Computed values

CaIr2Al5 in Immm by r²SCAN => ΔEf -0.73 eV per atom